calcium vanadium oxide (Ca3VO4) (P2/c)
functional: HISS
volume per atom: 12.6 Å^3/atom